First-principles data

AlSiS (space group R-3m, No. 166) by r2SCAN+rVV10 -> lowest q = 0 optical phonon frequency ν_opt (minus sign if imaginary) 77.65 cm-1, lattice thermal conductivity (κxx + κyy + κzz)/3 at 300 K 29.19 W/(m K), κ_lat ⊥ c at 300 K 42.05 W/(m K), average lattice thermal conductivity of the isotopically pure crystal at 300 K 29.84 W/(m K)
MgHgC4N4S4 (space group I-4, No. 82) by GGA-PBEsol -> lowest q = 0 optical phonon frequency ν_opt (minus sign if imaginary) 35.09 cm-1, one-third of the trace of the high-frequency dielectric tensor 3.286, n∞ (orientational average) 1.813, birefringence (ne − no) -0.143
CdMg2STe2 (space group C222, No. 21) by PET-OMAD-S (machine-learned potential) -> lowest q = 0 optical phonon frequency ν_opt (minus sign if imaginary) 24.31 cm-1
ScAg3As2O8 (space group C2/m, No. 12) by SevenNet-0 (machine-learned potential) -> lowest q = 0 optical phonon frequency ν_opt (minus sign if imaginary) 18.78 cm-1
Pt2AuCu (space group P4/mmm) by EAM (force field) -> lowest q = 0 optical phonon frequency ν_opt (minus sign if imaginary) 73.51 cm-1
PdNiIn (space group P4/nmm, No. 129), in the PdNiGe lattice by HSE06 hybrid DFT -> lowest q = 0 optical phonon frequency ν_opt (minus sign if imaginary) 59.53 cm-1
Sn3Si4C3 (space group R3m, No. 160), (0001) in-plane biaxial strain of +1% by GGA-PBEsol -> lowest q = 0 optical phonon frequency ν_opt (minus sign if imaginary) 34.76 cm-1
GaAlSSe2 (space group Cc) by GGA-PBEsol -> lowest q = 0 optical phonon frequency ν_opt (minus sign if imaginary) 62.09 cm-1, one-third of the trace of the high-frequency dielectric tensor 6.643, n∞ (orientational average) 2.577
monoclinic tungsten diphosphide by PET-OMat-S (machine-learned potential) -> lowest q = 0 optical phonon frequency ν_opt (minus sign if imaginary) 126.7 cm-1
MgAg2SnTe4 (space group P-42m) by GGA-PBEsol -> lowest q = 0 optical phonon frequency ν_opt (minus sign if imaginary) 21.00 cm-1
SnPtS2Se2 (space group C2/m, No. 12), uniaxially strained by -0.8% along [001] by r2SCAN+D3(BJ) -> lowest q = 0 optical phonon frequency ν_opt (minus sign if imaginary) 87.44 cm-1
K2SeS (space group P6_3mc, No. 186) by r2SCAN+D3(BJ)-ATM -> lowest q = 0 optical phonon frequency ν_opt (minus sign if imaginary) 49.32 cm-1, one-third of the trace of the high-frequency dielectric tensor 3.444, n∞ (orientational average) 1.856
SrCr2C2 (space group I4/mmm, No. 139), (001) in-plane biaxial strain of -0.5% by GGA-PBEsol -> lowest q = 0 optical phonon frequency ν_opt (minus sign if imaginary) 88.41 cm-1
LiZrCu4 (space group F-43m, No. 216) by PET-OMat-S (machine-learned potential) -> lowest q = 0 optical phonon frequency ν_opt (minus sign if imaginary) 104.4 cm-1
CrB-type ZrPd by DFT-LDA -> lowest q = 0 optical phonon frequency ν_opt (minus sign if imaginary) 107.9 cm-1
Cu5In (space group P-62m, No. 189) by SevenNet-0 (machine-learned potential) -> lowest q = 0 optical phonon frequency ν_opt (minus sign if imaginary) 89.59 cm-1
HfZrCN (space group P-6m2, No. 187) by GGA-PBEsol -> lowest q = 0 optical phonon frequency ν_opt (minus sign if imaginary) 88.26 cm-1, phonon-limited in-plane resistivity ρab at 300 K 31.04 μΩ·cm, phonon-induced electrical resistivity in the c direction at 300 K 19.11 μΩ·cm, dimensionless electron–phonon coupling λel-ph 0.393, mean free path of electrons at 300 K 7.737 nm
barium hexafluoronickelate(IV) (space group R-3m, No. 166), uniaxially strained by +2% along [1-100] by GGA-PBEsol -> lowest q = 0 optical phonon frequency ν_opt (minus sign if imaginary) -27.63 cm-1, one-third of the trace of the high-frequency dielectric tensor 3.151, n∞ (orientational average) 1.775
Mg3InGe8 (space group R-3m, No. 166) by r2SCAN meta-GGA -> lowest q = 0 optical phonon frequency ν_opt (minus sign if imaginary) 39.14 cm-1
FrCs3Cl4 (space group Cmmm, No. 65) by N12 -> lowest q = 0 optical phonon frequency ν_opt (minus sign if imaginary) 31.40 cm-1, one-third of the trace of the high-frequency dielectric tensor 2.342, n∞ (orientational average) 1.530
SnGeSi6 (space group Pmm2), at 2 GPa by GGA-PBEsol -> lowest q = 0 optical phonon frequency ν_opt (minus sign if imaginary) 65.33 cm-1
L21 HfCo2Ga by HISS (remark: doubtful) -> lowest q = 0 optical phonon frequency ν_opt (minus sign if imaginary) 167.3 cm-1
CuAu-type NbIr, (110) in-plane biaxial strain of -1.6% by GGA-PBEsol -> lowest q = 0 optical phonon frequency ν_opt (minus sign if imaginary) 150.7 cm-1
Ti3Pt (space group Pm-3n, No. 223), biaxially strained by +2% in the (111) plane, cell otherwise fixed by GGA-PBEsol -> lowest q = 0 optical phonon frequency ν_opt (minus sign if imaginary) 109.6 cm-1
Al3N2P (space group P3m1, No. 156) by r2SCAN meta-GGA -> lowest q = 0 optical phonon frequency ν_opt (minus sign if imaginary) 75.37 cm-1
copper monoiodide (space group Cmme, No. 67) by rVV10 -> lowest q = 0 optical phonon frequency ν_opt (minus sign if imaginary) -46.77 cm-1
C2H6Zn (space group P21/c), at 1.5 GPa by PET-OMat-S+D3(BJ) (machine-learned potential) -> lowest q = 0 optical phonon frequency ν_opt (minus sign if imaginary) 71.46 cm-1
L21 MnCo2Al, biaxially strained by +2.4% in the (111) plane, cell otherwise fixed by GGA-PBEsol -> lowest q = 0 optical phonon frequency ν_opt (minus sign if imaginary) 218.4 cm-1
H4GeNCl3 (space group R3, No. 146), at 2 gigapascals by r2SCAN+D3(BJ) -> lowest q = 0 optical phonon frequency ν_opt (minus sign if imaginary) 55.40 cm-1
Mg6SSe5 (space group C2/m) by PET-OMAD-S (machine-learned potential) -> lowest q = 0 optical phonon frequency ν_opt (minus sign if imaginary) 99.61 cm-1, lattice thermal conductivity (κxx + κyy + κzz)/3 at 300 K 4.728 W/(m K), average lattice thermal conductivity of the isotopically pure crystal at 300 K 4.799 W/(m K)
LaSH (space group P6_3/mmc, No. 194) by PET-OMat-S (machine-learned potential) -> lowest q = 0 optical phonon frequency ν_opt (minus sign if imaginary) 92.40 cm-1
dinickel boride (space group P6_3/mmc, No. 194), in the Pt2B lattice by HSE06 hybrid DFT -> lowest q = 0 optical phonon frequency ν_opt (minus sign if imaginary) -60.01 cm-1